tetragonal FePtP (#129) by r2SCAN -> Im ε_inter at ħω = 3 eV 12, Im ε_inter at ħω = 5 eV 11
tetragonal ZnIn₂Te₄ (#111), free holes by HSE06 with spin–orbit coupling -> highest power factor normalised by the relaxation time at 300 K with a Seebeck coefficient of magnitude no less than 100 microvolts per K 4.7 ×10¹⁰ W/(m K² s), highest power factor normalised by the relaxation time at 600 K with a Seebeck coefficient of magnitude no less than 100 microvolts per K 20 ×10¹⁰ W/(m K² s)
Sr3Ti5O12 (C2/c) by r2SCAN+U -> electron effective mass m_n* (density of states) 5.7 m_e, 300 K effective density of conduction-band states N_C 3.4e+20 cm^-3, energy difference from the first conduction band to the next with the same spin 0.00 eV, effective mass of holes 33 m_e, hole DOS effective mass 11 m_e, effective valence band density of states (300 K) 9e+20 cm^-3
monoclinic ordered SnS₀.₅Se₁.₅ (#8), freestanding sheet, 2 monolayers by HSE06+D3 -> average nearest-neighbor distance 2.636 Å, height difference Δz between the highest and lowest atoms 9.511 Å, mean layer spacing 6.350 Å
tetragonal Ti₄N₃ (#139) by r2SCAN -> magnetic moment 0.0 μB per atom
triclinic V₁₃Mo₂ (#2) by r2SCAN -> principal EFG component V_zz at the Mo site 2.70 ×10²¹ V/m², Mo-site field-gradient asymmetry parameter 0.72, Mo quadrupolar coupling magnitude 1.44 MHz, highest zero-field quadrupole resonance frequency of the Mo nuclei 0.398 MHz
tetragonal SrCe₂S₄ (#122) by r2SCAN -> magnetic moment 0.0 μB per atom
orthorhombic Hg₅O₄Br₂ (#72) by r2SCAN with spin–orbit coupling -> VB spin splitting 0.00 meV, spin-splitting parameter α of the valence band 0.00 eV Å, CB spin splitting 0.00 meV, spin-splitting coefficient α_CB 0.00 eV Å
cubic Ca₃Cu₄Al₄ (#217) by r2SCAN -> L* (CIELAB colour) 83, a* coordinate in CIELAB color space -1, color parameter b* 3, CIELAB chroma 3
monoclinic CsKNaF₃ (#11) by r2SCAN -> electron effective mass in a direction tilted 6 degrees from the perpendicular to the ab plane 0.47 m_e, m_e* (6° from [100]) 0.53 m_e, electron effective mass along the b axis 0.56 m_e
cubic NbCr₄Ga (#216) by HSEsol -> DOS within ~0.4 eV of E_F 0.360 states/eV per atom
ZrW2 (Fd-3m) by r2SCAN (remark: without LO-TO splitting) -> highest-frequency Γ mode without LO–TO splitting 257 cm^-1